Computed values

Q: What does DD-RSH-CAM give for P replacing Si (P_Si) in dimagnesium silicate (Mg2SiO4) in Cmc2_1?
A: The transition level above valence band (+1/-1) is 5.94 eV and the transition level below conduction band (+1/-1) is 2.76 eV.

Task: estimate the r²SCAN+rVV10 with HSE06 band edges result for N on Te's site in Cd4TeSe3 in R3m.
Answer: transition level above valence band (0/-1) 0.09 eV and transition level below conduction band (0/-1) 0.83 eV

Q: What does hybrid DFT (HSE06) give for Si replacing Al (Si_Al) in alpha-aluminium trifluoride?
A: The transition level above valence band (+1/-1) is 8.70 eV and the transition level below conduction band (+1/-1) is 1.82 eV.

Task: estimate the DD-RSH-CAM result for Nb replacing Zr (Nb_Zr) in strontium zirconium oxide Sr2ZrO4 in Pbam.
Answer: transition level above valence band (+1/0) 4.52 eV, transition level below conduction band (+1/0) 2.03 eV and transition level above valence band (0/-1) 6.02 eV

Q: What does DFT (r2SCAN) give for the complex formed by N replacing O and Ti replacing Hf (N_O–Ti_Hf) in monoclinic hafnium(IV) oxide (remark: the host may rearrange around N_O–Ti_Hf(+5))?
A: The transition level above valence band (+5/+3) is 0.11 eV.

Task: estimate the hybrid DFT (HSE06) result for Os on Mg's site in LiMg4Os2H13 in P63/mmc (site 4e at 0 0 0.15) (remark: further charges may be stable).
Answer: transition level above valence band (+4/+3) 0.99 eV, transition level below conduction band (+4/+3) 3.60 eV, transition level above valence band (+3/+2) 1.47 eV, transition level below conduction band (+3/+2) 3.12 eV, transition level above valence band (+2/+1) 1.69 eV and transition level below conduction band (+2/+1) 2.90 eV

Q: What does r²SCAN+rVV10 with HSE06 band edges give for N replacing Se (N_Se) in TeSe in P1 (site 1a at 0.73 0.77 0.84)?
A: The transition level above valence band (+1/0) is 0.04 eV, the transition level below conduction band (+1/0) is 0.98 eV, the transition level above valence band (0/-1) is 0.30 eV and the transition level below conduction band (0/-1) is 0.72 eV.

Task: estimate the DFT (r2SCAN) result for the complex formed by B replacing C and P replacing Si (B_C–P_Si) in 4H-carborundum.
Answer: transition level above valence band (+1/0) -0.10 eV

Task: estimate the DD-RSH-CAM result for La replacing Sr (La_Sr) in strontium rhodium tantalum oxide Sr4RhTaO8 in Cmmm (site 4i at 0 0.35 0).
Answer: transition level above valence band (+1/0) 3.66 eV, transition level below conduction band (+1/0) 1.49 eV, transition level above valence band (0/-1) 4.27 eV and transition level below conduction band (0/-1) 0.89 eV

Q: What does hybrid DFT (HSE06) give for a Zn-site vacancy (V_Zn) in magnesium zinc nitride Mg2ZnN2 in I4/mmm (remark: further charges may be stable)?
A: The transition level above valence band (+3/+2) is 0.51 eV, the transition level below conduction band (+3/+2) is 0.82 eV, the transition level above valence band (+2/+1) is 1.18 eV, the transition level below conduction band (+2/+1) is 0.15 eV, the transition level above valence band (+1/0) is 1.29 eV and the transition level below conduction band (+1/0) is 0.04 eV.

Task: estimate the r²SCAN with HSE06 band edges result for a Si-on-Sn antisite (Si_Sn) in SrSnSi3O9 in P-6c2.
Answer: transition level above valence band (+1/0) 1.15 eV and transition level below conduction band (+1/0) 4.58 eV

Q: What does hybrid DFT (HSE06) give for Hf on Ga's site next to N on O's site in β-Ga2O3 in C2/m?
A: The transition level above valence band (+3/+2) is 0.92 eV, the transition level below conduction band (+3/+2) is 3.26 eV, the transition level above valence band (+2/+1) is 1.34 eV, the transition level below conduction band (+2/+1) is 2.84 eV, the transition level above valence band (+1/0) is 1.69 eV and the transition level below conduction band (+1/0) is 2.49 eV.

Task: estimate the hybrid DFT (HSE06) result for O vacancy in SrC2O2N2 in R3c (site 18b at 0.17 0.42 0.54) (remark: further charges may be stable).
Answer: transition level above valence band (+2/+1) 0.47 eV, transition level below conduction band (+2/+1) 4.91 eV, transition level above valence band (+1/0) 2.05 eV, transition level below conduction band (+1/0) 3.33 eV, transition level above valence band (0/-2) 5.01 eV and transition level below conduction band (0/-2) 0.37 eV

Task: estimate the PBE0 result for C on O's site next to C on O's site in bixbyite In2O3 in Ia-3 (remark: C_O–C_O(+8) is lower with its parts further apart; C_O–C_O(+8) may not be converged; C_O–C_O(+6) may not be converged; a level of C_O–C_O may be missing).
Answer: transition level above valence band (+8/+6) 0.73 eV

Q: What does r²SCAN+rVV10 with HSE06 band edges give for interstitial Cd in Cd4ZnTe5 in R3m?
A: The transition level above valence band (+2/+1) is 1.10 eV, the transition level below conduction band (+2/+1) is 0.47 eV, the transition level above valence band (+1/0) is 1.17 eV and the transition level below conduction band (+1/0) is 0.40 eV.

Q: What does hybrid DFT (HSE06) give for a Ga-site vacancy (V_Ga) in zirconium platinum gallium antimonide Zr2Pt2GaSb in I-42d?
A: The transition level above valence band (+1/0) is 0.44 eV, the transition level below conduction band (+1/0) is 0.96 eV, the transition level above valence band (0/-1) is 0.85 eV, the transition level below conduction band (0/-1) is 0.55 eV, the transition level above valence band (-1/-2) is 0.90 eV and the transition level below conduction band (-1/-2) is 0.50 eV.